Calculated properties

Crystal, Symmetry, Theory, Result
tetragonal AuLaTe₂, #113, r2SCAN+rVV10, nearest neighbours (Au–Te) 2.94 Å; nearest neighbours (La–Te) 3.05 Å
triclinic C₁₂H₁₂CuN₂O₇S, #2, r2SCAN+rVV10, nearest neighbours (O–S) 1.46 Å; nearest neighbours (Cu–O) 1.88 Å
orthorhombic AlIn₂PdPt₂Zr₃, #38, r2SCAN, nearest neighbours (Pd–Al) 2.52 Å; nearest neighbours (Pt–Al) 2.65 Å; nearest neighbours (Pd–In) 2.72 Å; nearest neighbours (Zr–Pt) 2.78 Å
trigonal CCuNb₂S₂, #156, r2SCAN, nearest neighbours (Cu–S) 2.18 Å; nearest neighbours (Nb–C) 2.23 Å
La2MnO5, P21/c, r2SCAN+U, nearest neighbours (Mn–O) 1.84 Å; nearest neighbours (La–O) 2.35 Å
hexagonal Ir₆Si₄Sr, #187, r2SCAN, nearest neighbours (Ir–Si) 2.43 Å; nearest neighbours (Sr–Si) 3.09 Å
monoclinic InPdPt, #11, r2SCAN, nearest neighbours (Pd–In) 2.74 Å; nearest neighbours (Pt–In) 2.80 Å
monoclinic O₂Sb₂Se₃Sr₂, #12, r2SCAN, nearest neighbours (Sb–O) 1.96 Å; nearest neighbours (Sr–O) 2.48 Å; nearest neighbours (Sb–Se) 2.83 Å